First-principles data

Q: What does DFT (r2SCAN) give for La₃Rh₂B₂N₃ (I4/mmm)?
A: The formation energy per atom is -1.31 eV per atom.

Task: estimate the DFT (r2SCAN) result for Mg₂Au (Pnma) (ISPIN = 1).
Answer: formation energy per atom -0.52 eV per atom

Q: What does r²SCAN with HSE06 band edges give for a native Ga interstitial (Gaᵢ) in delafossite CuGaO₂ (R3̄m) (remark: further charges may be stable)?
A: The no. of unpaired electrons for defect charge +3 is 0.00, the no. of unpaired electrons for defect charge +2 is 1 and the no. of unpaired electrons for defect charge +1 is 0.00.

Q: What does r²SCAN + spin-orbit coupling give for VGa (P2₁/m)?
A: The V orbital magnetic moment (spin quantization axis along b) is -0.020 μB.